cubic Laves phase LuAl2 [Fd-3m, cubic] by r2SCAN => cell volume 457.7 Å³, number of formula units Z 8
cubic BAs [F-43m, cubic] by r2SCAN => cell volume 109.7 Å³, number of atoms in the cell 8
Zn4GaAl5S12 [P1, triclinic] by HSE06 => cell volume (22 atoms) 480.3 Å³, volume per atom 21.83 Å³
Zr2Cu7 [C2/m, monoclinic] by r2SCAN => cell volume 247.5 Å³, number of atoms in the cell 18
TiTaPt2AlCu3 [Pmm2, orthorhombic] by PET-OMat-S (machine-learned potential) => cell volume 116.0 Å³, number of formula units Z 1
HfTiTaNbB8 [Pmmm, orthorhombic] by SevenNet-0 (machine-learned potential) => cell volume 110.9 Å³, number of formula units Z 1
Y8As3Te4Se [R-3m, rhombohedral] by r²SCAN+rVV10 => cell volume (hexagonal axes, Z = 3) 1276 Å³
MnTiF6 [Fm-3m, cubic] by r2SCAN => cell volume (32 atoms) 498.3 Å³
epsilon-FeSi-type NiSi by PBE => cell volume (8 atoms) 92.31 Å³
AuAlTe2 [I-42d] by r2SCAN => cell volume 480.2 Å³, number of atoms in the cell 16
Mn3NiSi4 [R3, rhombohedral] by SevenNet-0 (machine-learned potential) => cell volume (hexagonal axes, 24 atoms) 274.4 Å³
BaSrTiPbO6 [Pmm2, orthorhombic] by SevenNet-0 (machine-learned potential) => cell volume 147.7 Å³, number of formula units Z 1, volume per atom 14.77 Å³
SnPbSe2 [P6_3mc, hexagonal] by rVV10 (remark: doubtful: it relaxed to a cell whose proportions differ from the given one's by over 8%) => cell volume 277.1 Å³, number of formula units Z 2
CsTi4AsO2Te2 [P4/mmm, tetragonal] by r2SCAN => cell volume (10 atoms) 208.1 Å³
HfIr3 [Pm-3m] by PBE => cell volume (4 atoms) 62.31 Å³
IrZnIn2 [P6_3/mmc, hexagonal] by HSE06 => cell volume 147.1 Å³, number of atoms in the cell 8
CsTl4Cl5 [Immm, orthorhombic] by r²SCAN+rVV10 => cell volume 677.4 Å³, number of atoms in the cell 20
Ca2MnBr6 [R-3] by r²SCAN+rVV10 => cell volume (hexagonal axes) 817.9 Å³, number of formula units Z 3
In2SnO4 [Ama2, orthorhombic] by r2SCAN => cell volume (Z = 4) 517.7 Å³
Pu3Ga [Pm-3m] by LDA (remark: not the ground state) => cell volume (Z = 1) 82.61 Å³, volume per atom 20.65 Å³
corundum-type Mg4Ta2O9 [P-3c1, trigonal] by MACE-MPA-0 (machine-learned potential) => cell volume 335.5 Å³, number of atoms in the cell 30, volume per atom 11.18 Å³
Li2C2 [Cmce, orthorhombic] by r2SCAN => cell volume (Z = 4) 187.5 Å³
Zr2MoHfSi4 [Pm, monoclinic] by r2SCAN => cell volume (Z = 1) 131.9 Å³
KPb3 [Pm-3m, cubic] by MACE-MPA-0 (machine-learned potential) => cell volume (4 atoms) 130.1 Å³
Li7TlSe2 [I4/mmm] by r²SCAN+rVV10 => cell volume (20 atoms) 358.8 Å³
Zr5BSn3 [P6_3/mcm, hexagonal] by PET-OMat-S (machine-learned potential) => cell volume 369.9 Å³, number of atoms in the cell 18
Mg2HgZn2Te5 [R3m, rhombohedral] by PET-OMAD-S (machine-learned potential) => cell volume (hexagonal axes) 941.7 Å³, number of atoms in the cell 30
W2SSe3 [Imm2, orthorhombic] by GFN1-xTB (tight binding) => cell volume 440.4 Å³, number of formula units Z 4
layered perovskite Sr2Nb2O7 [Cmc2_1, orthorhombic] by r2SCAN => cell volume 610.7 Å³, number of atoms in the cell 44
TlV2WO8 [C2/m, monoclinic] by r²SCAN+U => cell volume 406.6 Å³, number of atoms in the cell 24, volume per atom 16.94 Å³
RhSbSe [Pmn2_1, orthorhombic] by r²SCAN+D4 => cell volume 123.3 Å³, number of atoms in the cell 6
BaLu2NiO5 [P4/mbm] by r2SCAN => cell volume 227.0 Å³, number of formula units Z 2